PBEsol+DMFT at 600 K with a fixed double counting gives V3CoNi2Si3 [Amm2] (double counting: fixed, bands: pbesol, kelvin: 600) a smaller of the magnetic-ion shares of the valence and conduction band edge states in DMFT, taken as 0 when no gap exists or a wide band sets it of 0.00 % and an electronic heat capacity coefficient by DMFT of 45.9 mJ/(mol K²).
r2SCAN+rVV10 predicts that amorphous Si87B13 oxynitride with 23% N (remark: a learned potential made the glass) has a vibrational entropy at 300 K of 1.54 k_B per atom and a ZPVE of 109 meV atom⁻¹.
r2SCAN+rVV10 predicts that GaPSe2S2 [P1] has a heat capacity C_v at 50 K of 41.4 J/(mol K), a heat capacity C_v at 100 K of 79.2 J/(mol K), a heat capacity C_v at 200 K of 117.0 J/(mol K), a heat capacity C_v at 298 K of 132.0 J/(mol K), a heat capacity C_v at 600 K of 144.6 J/(mol K) and a heat capacity C_v at 1000 K of 147.6 J/(mol K).
r2SCAN meta-GGA predicts that MgPd2Ga2 [P4/mbm] has a convex hull distance ΔE_hull of 55 meV atom⁻¹, a cohesive energy per atom of 3.68 eV/atom, a DOS at the Fermi level of 0.20 per eV per atom, a γ_band of 2.35 mJ/(mol K²) and a crystallographic density D_x of 7.90 g/cm³.
PBEsol+DMFT predicts that Pt4Ni3Ga [I4/mmm] has a γ of 48.624 mJ/(mol K²).
r2SCAN meta-GGA predicts that CdAs2O6 [P-31m] has a lowest optical phonon frequency at Γ (imaginary shown as negative) of 137.1 cm-1, an orientation-averaged linear thermal expansion coefficient α_L(300 K) of 6.474 10⁻⁶/K, a macroscopic Grüneisen parameter at 300 K of 1.068, a constant-pressure heat capacity at 300 K of 156.24 J/(mol K) and a S_298.15 of 146.25 J/(mol K).
r2SCAN meta-GGA predicts that W2Rh3Ir3 [Pm] has a convex hull distance ΔE_hull of 1 meV atom⁻¹, a cohesive energy per atom of 7.04 eV/atom, a DOS at the Fermi level of 0.64 per eV per atom, a γ_band of 12.08 mJ/(mol K²), a crystallographic density D_x of 18.26 g/cm³ and a formation energy per atom including spin-orbit coupling of -0.330 eV/atom.
r2SCAN, harmonic predicts that Gd3Pd4Zn4 [Immm] has an edge wavenumber ratio ν_high/ν_low for the first gap in the r2SCAN lattice vibration spectrum (1 in the absence of a gap) of 1, a ZPVE (r²SCAN) of 21.3 meV atom⁻¹ and a phonon entropy at 298 K calculated with r2SCAN of 471 J/(mol K).
PBEsol+DMFT predicts that a (11-20)-oriented surface of WRuB4 [P-6m2] (4.4 Å thin film) has a γ of 7.194 mJ/(mol K²).
PBEsol+DMFT predicts that Pd6Pt [C2/m] has a γ of 34.650 mJ/(mol K²).
r2SCAN meta-GGA gives Hf4C2S [R-3m] a convex hull distance ΔE_hull of 39 meV atom⁻¹, a cohesive energy per atom of 7.38 eV/atom, a DOS at the Fermi level of 0.26 per eV per atom, a γ_band of 4.34 mJ/(mol K²), a crystallographic density D_x of 11.73 g/cm³ and a formation energy per atom including spin-orbit coupling of -1.142 eV/atom.
r2SCAN meta-GGA predicts that CaAu2Al [P63/mmc] has a convex hull distance ΔE_hull of 40 meV atom⁻¹, a cohesive energy per atom of 3.84 eV/atom, a DOS at the Fermi level of 0.35 per eV per atom, a γ_band of 3.28 mJ/(mol K²), a crystallographic density D_x of 9.22 g/cm³ and a formation energy per atom including spin-orbit coupling of -0.724 eV/atom.
r2SCAN+U+rVV10 predicts that K3VBr6 [R-3c] has an entropy of lattice vibrations at 50 K of 82 J/(mol K), an entropy of lattice vibrations at 100 K of 196 J/(mol K), an entropy of lattice vibrations at 200 K of 348 J/(mol K), an entropy of lattice vibrations at 298 K of 443 J/(mol K), an entropy of lattice vibrations at 600 K of 614 J/(mol K) and an entropy of lattice vibrations at 1000 K of 741 J/(mol K).
r2SCAN meta-GGA predicts that ScRhGe [Ima2] has a convex hull distance ΔE_hull of 0.0 meV atom⁻¹, a cohesive energy per atom of 5.51 eV/atom, a DOS at the Fermi level of 0.44 per eV per atom, a γ_band of 3.15 mJ/(mol K²) and a crystallographic density D_x of 7.47 g/cm³.
PET-OMAD-S (machine-learned potential) predicts that CuPd [P-6m2] has a S_298.15 of 69.32 J/(mol K).
r2SCAN meta-GGA gives Sr5Pu3O12 [P-62m] a convex hull distance ΔE_hull of 1 meV atom⁻¹, a cohesive energy per atom of 5.87 eV/atom, a DOS at the Fermi level of 0.11 per eV per atom, a γ_band of 5.2 mJ/(mol K²), a crystallographic density D_x of 7.19 g/cm³ and a formation energy per atom including spin-orbit coupling of -3.274 eV/atom.
r2SCAN meta-GGA predicts that Ba4O3F2 [C2/m] has a heat capacity C_v at 50 K of 71.1 J/(mol K), a heat capacity C_v at 100 K of 140.4 J/(mol K), a heat capacity C_v at 200 K of 193.5 J/(mol K), a heat capacity C_v at 298 K of 208.8 J/(mol K), a heat capacity C_v at 600 K of 220.5 J/(mol K) and a heat capacity C_v at 1000 K of 223.2 J/(mol K).
PBEsol+DMFT predicts that a (10-11)-oriented surface of Mn3Ge2 [R-3m] (8.4 Å thin film) has a γ of 47.000 mJ/(mol K²).
r2SCAN, harmonic gives ordered In0.5Al0.5As [P-4m2] an edge wavenumber ratio ν_high/ν_low for the first gap in the r2SCAN lattice vibration spectrum (1 in the absence of a gap) of 1.2, a ZPVE (r²SCAN) of 35.3 meV atom⁻¹ and a phonon entropy at 298 K calculated with r2SCAN of 66.0 J/(mol K).
PBEsol+DMFT predicts that CuAl2-type Ta2Ni (ε_biax = +1% in the (100) plane) has a γ of 7.929 mJ/(mol K²).
r2SCAN+rVV10 gives Sr2SbO2Te2 [C2/m] a convex hull distance ΔE_hull of 106 meV atom⁻¹, a cohesive energy per atom of 4.31 eV/atom, a DOS at the Fermi level of 0.19 per eV per atom, a γ_band of 3.08 mJ/(mol K²), a crystallographic density D_x of 5.63 g/cm³ and a formation energy per atom including spin-orbit coupling of -1.819 eV/atom.
r2SCAN meta-GGA gives ordered Ta0.5Nb0.5Au [Pmma] a convex hull distance ΔE_hull of 50 meV atom⁻¹, a cohesive energy per atom of 5.43 eV/atom, a DOS at the Fermi level of 0.65 per eV per atom, a γ_band of 3.06 mJ/(mol K²), a crystallographic density D_x of 15.71 g/cm³ and a formation energy per atom including spin-orbit coupling of -0.141 eV/atom.
PBEsol+DMFT predicts that AlRu [P4/mmm] has a γ of 4.720 mJ/(mol K²).
r2SCAN meta-GGA gives Sr2GeSi [P21/m] a convex hull distance ΔE_hull of 6 meV atom⁻¹, a cohesive energy per atom of 3.66 eV/atom, a DOS at the Fermi level of 0.28 per eV per atom, a γ_band of 2.60 mJ/(mol K²) and a crystallographic density D_x of 4.06 g/cm³.
r2SCAN meta-GGA predicts that Y2ScZrO [P4/mmm] has a convex hull distance ΔE_hull of 109 meV atom⁻¹, a cohesive energy per atom of 5.35 eV/atom, a DOS at the Fermi level of 0.97 per eV per atom, a γ_band of 11.45 mJ/(mol K²) and a crystallographic density D_x of 5.04 g/cm³.
PBEsol+DMFT gives Ta4Cr3 [P6/mmm] a γ of 16.072 mJ/(mol K²).
r2SCAN meta-GGA gives Mn2Zn5 [C2/c] a convex hull distance ΔE_hull of 41 meV atom⁻¹, a cohesive energy per atom of 2.03 eV/atom, a DOS at the Fermi level of 0.39 per eV per atom, a γ_band of 6.44 mJ/(mol K²) and a crystallographic density D_x of 7.33 g/cm³.
PBEsol+DMFT predicts that Pd8Al [I4/mmm] has a γ of 23.769 mJ/(mol K²).
r2SCAN meta-GGA gives VPd9Bi2 [P4/mmm] a convex hull distance ΔE_hull of 18 meV atom⁻¹, a cohesive energy per atom of 4.08 eV/atom, a DOS at the Fermi level of 0.67 per eV per atom, a γ_band of 19.1 mJ/(mol K²), a crystallographic density D_x of 12.06 g/cm³ and a formation energy per atom including spin-orbit coupling of -0.200 eV/atom.
r2SCAN+U+rVV10 gives RbCdFe2Br8 [C2/m] a convex hull distance ΔE_hull of 94 meV atom⁻¹, a DOS at the Fermi level of 0.47 per eV per atom, a γ_band of 13.3 mJ/(mol K²) and a crystallographic density D_x of 4.02 g/cm³.
r2SCAN meta-GGA predicts that Sr2Pt3SnGe4 [P-4m2] has a convex hull distance ΔE_hull of 46 meV atom⁻¹, a cohesive energy per atom of 4.65 eV/atom, a DOS at the Fermi level of 0.37 per eV per atom, a γ_band of 8.6 mJ/(mol K²), a crystallographic density D_x of 9.37 g/cm³ and a formation energy per atom including spin-orbit coupling of -0.697 eV/atom.
r2SCAN+rVV10 gives CdTe a heat capacity C_v at 50 K of 26.6 J/(mol K), a heat capacity C_v at 100 K of 40.8 J/(mol K), a heat capacity C_v at 200 K of 47.2 J/(mol K), a heat capacity C_v at 298 K of 48.6 J/(mol K), a heat capacity C_v at 600 K of 49.6 J/(mol K) and a heat capacity C_v at 1000 K of 49.8 J/(mol K). Measurements on it find a heat capacity of 49.2 J/(mol K) (cubic, 300 K).